PF3 [Ama2] was studied in HSE06+D3 (remark: doubtful: two programs disagree under rev-vdW-DF2), where its unit cell volume (16 atoms) equals 291.9 Å³. cubic MgMn₂H₄ [Fd3̄m, No. 227] was studied in r²SCAN, where its unit cell volume (56 atoms) equals 460.9 Å³. ZrNi [Pnma] was studied in GGA-PBEsol, where its unit cell volume equals 129.3 Å³ and its number of formula units Z equals 4. tetragonal Nb₂Co₂SnPb [P4̄m2, No. 115] was studied in GGA-PBEsol, where its unit cell volume equals 104.5 Å³ and its number of formula units Z equals 1. monoclinic NiIr₃O₆ [P2/m, No. 10] was studied in r²SCAN, where its unit cell volume (10 atoms) equals 109.7 Å³. Within DFT-LDA, cubic Hf₄Zr₄MoW₃Ir₄ [P4̄3m, No. 215] is found to have a unit cell volume of 271.2 Å³ and a number of formula units Z of 1. Within BEEF-vdW, monoclinic Lu₂ScO₃Cl₃ [C2/m, No. 12] is found to have a unit cell volume (Z = 4) of 678.2 Å³ and a volume per atom of 18.84 Å³. Within PET-MAD-S 1.6 (machine-learned potential), cubic MgScCuZn [F4̄3m, No. 216] is found to have a unit cell volume of 267.6 Å³ and a number of atoms in the cell of 16. Within AM05, PbCdZnSe3 [P3m1] is found to have a unit cell volume of 176.0 Å³ and a number of formula units Z of 1. Within r²SCAN, Hf2PtGe [P21/m] is found to have a unit cell volume (8 atoms) of 151.2 Å³. triclinic Ba₄SiGe₃O₁₂ [P1, No. 1] was studied in rigid-ion Morse (force field), where its unit cell volume equals 346.8 Å³ and its number of formula units Z equals 1. tetragonal Hf₃Ta₃In₂ [I4mm, No. 107] was studied in r2SCAN+SOC, where its unit cell volume (Z = 2) equals 323.4 Å³.